{"formula": "ZrSe2", "sg": "R-3m", "case": "at 300 K", "xc": "r²SCAN+rVV10", "κL,a [W/m-K]": 11, "lattice contribution to the b-axis thermal conductivity [W/m-K]": 11, "c-axis lattice thermal conductivity [W/m-K]": 2.3}
{"formula": "Er₃CuGeS₇", "sg": "P6₃, hexagonal", "case": "at 600 kelvin", "xc": "r2SCAN", "κL,a [W/m-K]": 0.96, "lattice contribution to the b-axis thermal conductivity [W/m-K]": 0.96, "c-axis lattice thermal conductivity [W/m-K]": 1.1}